{"compound": "Rh3Ge", "space_group": "Pm-3m", "method": "r2SCAN", "density [g/cc]": 11.44, "energy relative to the most stable decomposition products [meV per atom]": 148, "cohesive energy of the solid [eV/atom]": 5.25, "electronic density of states at the Fermi level N(EF) [per eV per atom]": 1.18}
{"compound": "La2InGa2", "space_group": "P4/mbm", "method": "r2SCAN", "density [g/cc]": 6.67, "energy relative to the most stable decomposition products [meV per atom]": 34, "cohesive energy of the solid [eV/atom]": 3.90, "electronic density of states at the Fermi level N(EF) [per eV per atom]": 0.70}
{"compound": "antimony(III) selenide", "space_group": "P6_3mc", "lab value": "Sb2Se3 (Pnma): cohesive energy 2.82 eV per atom (heats of formation); Sb2Se3 (orthorhombic, Pnma): density 5.84 g/cm³", "method": "r2SCAN+rVV10", "density [g/cc]": 4.47, "energy relative to the most stable decomposition products [meV per atom]": 148, "cohesive energy of the solid [eV/atom]": 2.88}
{"compound": "α2-trititanium aluminide", "lab value": "density 4.2 g/cm³", "method": "r2SCAN", "density [g/cc]": 4.28, "energy relative to the most stable decomposition products [meV per atom]": -41, "cohesive energy of the solid [eV/atom]": 4.71, "electronic density of states at the Fermi level N(EF) [per eV per atom]": 0.53}
{"compound": "MgLi2O2", "space_group": "I2_12_12_1", "method": "r2SCAN", "density [g/cc]": 2.35, "cohesive energy of the solid [eV/atom]": 4.37}
{"compound": "LuPb2SbO6", "space_group": "R-3", "method": "r2SCAN", "density [g/cc]": 9.54, "cohesive energy of the solid [eV/atom]": 5.01}
{"compound": "BeOsHf", "space_group": "P-62m", "method": "r2SCAN", "density [g/cc]": 14.79, "cohesive energy of the solid [eV/atom]": 6.66, "electronic density of states at the Fermi level N(EF) [per eV per atom]": 0.478}
{"compound": "AlKGe", "space_group": "P4/nmm", "method": "r2SCAN+rVV10", "density [g/cc]": 3.09, "energy relative to the most stable decomposition products [meV per atom]": -89, "cohesive energy of the solid [eV/atom]": 3.19, "electronic density of states at the Fermi level N(EF) [per eV per atom]": 0.14}
{"compound": "PbSi3O8", "space_group": "Immm", "method": "r2SCAN", "density [g/cc]": 6.25, "energy relative to the most stable decomposition products [meV per atom]": 326, "cohesive energy of the solid [eV/atom]": 5.48}
{"compound": "Al3PS3", "space_group": "Cm", "method": "optB86b-vdW", "density [g/cc]": 2.37, "energy relative to the most stable decomposition products [meV per atom]": 67}
{"compound": "Pb(OH)Cl·2H2O", "space_group": "P21", "system": "no spin", "method": "r2SCAN+rVV10", "density [g/cc]": 4.05, "cohesive energy of the solid [eV/atom]": 3.60}
{"compound": "CrRbF6", "space_group": "R-3", "method": "r2SCAN", "density [g/cc]": 3.49, "energy relative to the most stable decomposition products [meV per atom]": -66, "cohesive energy of the solid [eV/atom]": 3.89}